According to DFT-r2SCAN, CoNi7Si8 (space group P-1) has an rms displacement of Co along the a axis at 298 K of 0.058 Å, a Co rms displacement from equilibrium along b, ⟨u_b²⟩^(1/2), at 298 K of 0.056 Å, a u_rms of Co along c at 298 K of 0.067 Å, an rms displacement of Ni along the a axis at 298 K of 0.062 Å, a Ni rms displacement from equilibrium along b, ⟨u_b²⟩^(1/2), at 298 K of 0.062 Å and a u_rms of Ni along c at 298 K of 0.070 Å. According to r2SCAN+rVV10 with HSE06 band edges, tin diselenide/MoxW1−xTe2 (x = 0.5) bilayer (remark: unreliable, as it has next to no gap; this method failed a lab check: barrier for holes) has a barrier height for holes going from Mo0.5W0.5Te2 to SnSe2 of 1.249 eV. According to DFT-r2SCAN, Ta2RuPt (space group I4/mmm) has an imaginary part of the dielectric constant due to interband transitions at 3 eV of 21 and an imaginary part of the dielectric constant due to interband transitions at 5 eV of 11. At the DFT-HSE06 level, CuC2S2O6F6 (111) (space group P-1) (CS termination above OF, from the bulk band edges) shows a surface electron affinity (EA) of 4.32 eV. According to DFT-r2SCAN, AgAu5Al4 (space group Immm) has an ε_1 at 633 nm of -12 and an imaginary part of the dielectric function at 633 nm of 24. At the HSE06 + spin-orbit coupling level, p-type carriers in LiNbO3-type PbZnO3 shows a maximum PF/τ at 300 K of 25 ×10¹⁰ W/(m K² s), a maximum PF/τ at 600 K of 36 ×10¹⁰ W/(m K² s) and a maximum PF/τ at 900 K of 39 ×10¹⁰ W/(m K² s). At the DFT-r2SCAN level, ScRhGe (space group P-62m) shows a reflectance at a wavelength of 450 nm of 48 %, a reflectance at a wavelength of 550 nm of 44 %, a reflectance at a wavelength of 633 nm of 46 % and a reflectance at a wavelength of 650 nm of 46 %. According to DFT-r2SCAN, K3EuSi2O7 (space group P63/mmc) has a magnetic polarization J of 0.33 T.